Computed values

According to r2SCAN+U, CaFeTc$_{2}$O$_{6}$ (P4$_{2}$/nmc, tetragonal) has a volume of the conventional unit cell of 443.6 Å³, a number of atoms in the cell of 40 and a volume per atom of 11.09 Å³.
At the r2SCAN+U+rVV10 level, Cs$_{6}$VCl$_{8}$ (Fm-3m, cubic) shows a volume of the conventional unit cell (60 atoms) of 2449 Å³.
According to r2SCAN, Sc2MnGeC (P4/mmm) has a volume of the conventional unit cell of 80.05 Å³ and a number of formula units Z of 1.
According to r2SCAN, Hf$_{3}$Zr$_{6}$N (Cmc2$_{1}$, orthorhombic) has a volume of the conventional unit cell of 846.8 Å³ and a number of formula units Z of 4.
According to HSE06, Zr$_{3}$HfZn$_{4}$ (P4/mmm, tetragonal) has a volume of the conventional unit cell of 146.9 Å³, a number of formula units Z of 1 and a volume per atom of 18.36 Å³.
According to PET-MAD-S 1.6 (machine-learned potential), Ba2PbF6 (Immm) has a volume of the conventional unit cell (Z = 2) of 341.8 Å³ and a volume per atom of 18.99 Å³.
According to PBE+U, Zr3TiS8 (Pmm2) has a volume of the conventional unit cell of 244.0 Å³ and a number of atoms in the cell of 12.
According to rev-vdW-DF2, V$_{2}$NbIr$_{3}$ (P4/mmm, tetragonal) has a volume of the conventional unit cell of 86.37 Å³ and a number of formula units Z of 1.
At the r2SCAN level, Nb4Pd (Fmmm) shows a volume of the conventional unit cell of 345.6 Å³, a number of atoms in the cell of 20 and a volume per atom of 17.28 Å³.
According to r2SCAN, Ca$_{3}$Hg (Cmcm, orthorhombic) has a volume of the conventional unit cell of 566.0 Å³ and a number of formula units Z of 4.
According to r2SCAN, Mg$_{2}$MnAl$_{3}$ (Ama2, orthorhombic) has a volume of the conventional unit cell of 413.5 Å³ and a number of atoms in the cell of 24.
At the rev-vdW-DF2 level, CeRh$_{3}$ (Pm-3m, cubic) shows a volume of the conventional unit cell (Z = 1) of 65.72 Å³ and a volume per atom of 16.43 Å³.